{"formula": "NiCoO₃", "sg": "P-1", "xc": "r²SCAN+U", "largest sphere-integrated spin magnetic moment [μB]": 1.61}
{"formula": "CoRu₂B₂", "sg": "P4/mbm", "xc": "r2SCAN meta-GGA", "largest sphere-integrated spin magnetic moment [μB]": 1.17, "min E(other magnetic orders) − min E(altermagnetic orders) [meV per magnetic atom]": -4.4}